Simulation summary

DFT (PBE) predicts that orthorhombic Ca-Ni-In compound CaNiIn$_{4}$ (space group Cmcm) has a conventional cell volume (Z = 4) of 555.8 Å³. r2SCAN meta-GGA gives MnFe3 (space group Fm-3m) a conventional cell volume (Z = 4) of 200.5 Å³. HISS+SOC gives hexagonal lutetium copper germanide LuCuGe (space group P6$_{3}$mc) a conventional cell volume of 107.2 Å³ and a number of formula units Z of 2. WC gives antiperovskite Ti$_{3}$InN a conventional cell volume of 71.83 Å³, a number of formula units Z of 1 and a volume per atom of 14.37 Å³. r2SCAN meta-GGA gives Ti3SnB4 (space group P-6m2) a conventional cell volume (Z = 1) of 89.20 Å³. r2SCAN+D3(BJ) gives YSbI6 (space group R3) a conventional cell volume (hexagonal axes, 24 atoms) of 1017 Å³ and a volume per atom of 42.36 Å³. PET-OMAD-S (machine-learned potential) gives rhombohedral cesium rubidium tin bromide CsRbSn$_{2}$Br$_{6}$ (space group R32) a conventional cell volume (hexagonal axes) of 1117 Å³ and a number of formula units Z of 3. DFT (PBEsol) predicts that orthorhombic Pb2 S3 Se1 Sn2 (space group Pmmm) has a conventional cell volume of 203.2 Å³ and a number of formula units Z of 1. r2SCAN+rVV10 gives trigonal strontium magnesium phosphide SrMg$_{5}$P$_{4}$ (space group P-3m1) a conventional cell volume (Z = 1) of 210.5 Å³ and a volume per atom of 21.05 Å³. r2SCAN meta-GGA predicts that triclinic Pd-Pt-Sn compound Pd$_{2}$PtSn$_{8}$ (space group P-1) has a conventional cell volume (Z = 1) of 272.9 Å³. r2SCAN+rVV10 gives tetragonal Ag4 Cd3 F18 Li2 Mg3 (space group P4/mbm) a conventional cell volume (60 atoms) of 705.6 Å³. r2SCAN meta-GGA predicts that Rh5Ga2Al (space group Pbam) has a conventional cell volume of 218.2 Å³ and a number of formula units Z of 2.